## NdFe3(BO3)4 in R32
r²SCAN+U results
bulk over shear modulus: 3.18
longitudinal sound speed: 7.54 km/s
transverse sound speed: 3.55 km/s
mean sound speed: 3.99 km/s
Debye temperature: 548 K
minimum lattice thermal conductivity: 1.7 W/(m K)

## Ni2PdSn in P4/mmm
SCAN results
remark: doubtful: it includes the strain energy of another functional's geometry
formation energy: -0.20 eV per atom